First-principles data

Compound, Symmetry, Functional, Result
TaPd2Ni, #139, r²SCAN, unit cell volume 114.0 Å³; number of atoms in the cell 8
Hg3Sn2S2Te3, #160, PET-OMat-S (machine-learned potential), unit cell volume (hexagonal axes) 819.0 Å³; number of atoms in the cell 30; volume per atom 27.30 Å³
CdMgSn2O6, #146, GGA-PBE, unit cell volume (hexagonal axes) 377.4 Å³; number of formula units Z 3
PbBi5, #189, PBE+D3, unit cell volume 188.2 Å³; number of formula units Z 1
MnPdGa, #194, r²SCAN, unit cell volume (6 atoms) 89.64 Å³
MgCd, #38, PET-MAD-S 1.6 (machine-learned potential), unit cell volume 251.1 Å³; number of atoms in the cell 12
PbCdTe2, #156, GGA-PBEsol, unit cell volume (Z = 1) 157.9 Å³
TaPt5, #65, EAM (force field), unit cell volume 186.5 Å³; number of atoms in the cell 12